Calculated properties

At the r2SCAN+U level, Mn2AlO6 [P-31m] shows a magnetic moment of 0.56 Bohr magnetons per atom.

According to r2SCAN+U, CrZnP2O7 [P-1, triclinic] has a magnetic moment of 0.00 Bohr magnetons per atom.

At the r2SCAN-L level, Al2NiRuCo4 [Cmmm, orthorhombic] shows a magnetic moment of 0.63 Bohr magnetons per atom.

At the r²SCAN level, ZnRh12B6 [Im-3, cubic] shows a magnetic moment of 0.09 Bohr magnetons per atom.